With r2SCAN, we obtain for Ba2Cu2(SO4)Se2 in C2 a unit cell volume of 400.8 Å³ and a number of atoms in the cell of 22.
Calculations on hexagonal Na3P in P63/mmc with PET-OMAD-S (machine-learned potential) yield a unit cell volume (8 atoms) of 185.4 Å³.
With vdW-DF2, we obtain for Cd2Si in Fm-3m a unit cell volume of 311.8 Å³, a number of formula units Z of 4 and a volume per atom of 25.98 Å³.
With r2SCAN, we obtain for PdRhTi4 in P4/mmm a unit cell volume (6 atoms) of 93.42 Å³ and a volume per atom of 15.57 Å³.